DFT results

compound & space group & case & theory & computed band gap [eV] \\
\hline
TiSiGe & Fdd2, No. 43 & - & r2SCAN meta-GGA & 0.00 \\
tetragonal strontium zirconium oxide & - & - & DFT-LDA & 3.72 \\
Y$_{3}$IrSn$_{3}$ & C2/m, No. 12 & - & HSE06 hybrid DFT & 0.00 \\
Ag4CuIn & Amm2 & (010) surface, 8.8 Å film & HSE06 hybrid DFT & 0.00 \\
K$_{2}$CdHfSe$_{4}$ & P2/m, No. 10 & - & HSE06 hybrid DFT & 1.44 \\
CaCu5-type ThCo$_{5}$ & - & - & r2SCAN meta-GGA & 0.00 \\
ordered WTe$_{0.5}$Se$_{1.5}$ & P-6m2, No. 187 & - & HSE06 hybrid DFT & 1.18 \\
ordered In$_{0.5}$Al$_{0.5}$As & P3m1, No. 156 & - & HSE06 hybrid DFT & 1.14 \\